Simulation summary

MoNbTe4 (P-6m2) by rev-vdW-DF2 -> volume of the unit cell 155.2 Å³, number of formula units Z 1
Pb3S2Se (P-3m1) by revTPSS -> volume of the unit cell (6 atoms) 164.7 Å³, volume per atom 27.46 Å³
FrPtF6 (R-3m) by DFT (r2SCAN) -> volume of the unit cell (hexagonal axes, 24 atoms) 456.8 Å³
Fe2Co5Pt3 (P3m1) by DFT-PBEsol -> volume of the unit cell (Z = 1) 123.1 Å³
NbNCl (Pmn2_1) by DFT (LDA) -> volume of the unit cell 104.4 Å³, number of formula units Z 2
WSCl4 (P-1) by HSE06+D3(BJ) -> volume of the unit cell 301.3 Å³, number of atoms in the cell 12
hexagonal YFeO3 (P6_3cm) by r2SCAN+U -> volume of the unit cell (30 atoms) 375.6 Å³
GaInAsSb (R3m) by AM05 -> volume of the unit cell (hexagonal axes) 342.3 Å³, number of formula units Z 3, volume per atom 28.53 Å³
TaCo2 (C2/m) by PET-OMat-S (machine-learned potential) -> volume of the unit cell (Z = 4) 153.9 Å³
Zr3Ir (I-42m) by DFT (r2SCAN) -> volume of the unit cell (Z = 8) 665.3 Å³
CuNi2Se4 (C2/m) by DFT-PBEsol -> volume of the unit cell (Z = 2) 233.2 Å³
In3GaP4 (Amm2) by DFT (r2SCAN) -> volume of the unit cell 389.4 Å³, number of formula units Z 2
Ca4Al2Si2O11 (Cc) by DFT (r2SCAN) -> volume of the unit cell (Z = 4) 818.5 Å³
MoCr2Si6 (C222) by MACE-MPA-0+D3(BJ) (machine-learned potential) -> volume of the unit cell 219.8 Å³, number of formula units Z 2
Ru2TeS3 (P2_1) by r2SCAN+rVV10 -> volume of the unit cell 199.9 Å³, number of formula units Z 2, volume per atom 16.66 Å³
HfSe2I2 (C2/m) by r2SCAN+D3(BJ) -> volume of the unit cell 646.6 Å³, number of atoms in the cell 20
Be10AlCl3F20 (C2) by DFT (r2SCAN) -> volume of the unit cell (68 atoms) 1031 Å³, volume per atom 15.16 Å³
C3H5N3S (P21/c) by r2SCAN+rVV10 -> volume of the unit cell 519.8 Å³, number of formula units Z 4
LiAgCu2O4 (C2/m) by r2SCAN+U -> volume of the unit cell (16 atoms) 169.0 Å³
ZrSn3Se8 (P2/m) by r2SCAN+D3(BJ) -> volume of the unit cell (Z = 1) 315.2 Å³
antifluorite K2Se by DFT-PBEsol -> volume of the unit cell (12 atoms) 442.2 Å³
SrIn2SbP (P6_3mc) by PET-MAD-S 1.6 (machine-learned potential) -> volume of the unit cell 301.9 Å³, number of atoms in the cell 10
KFeSe2 (I-42d) by DFT (r2SCAN) -> volume of the unit cell 463.0 Å³, number of atoms in the cell 16
Rb2AgBiF6 (Fm-3m) by DFT (r2SCAN) -> volume of the unit cell (Z = 4) 792.2 Å³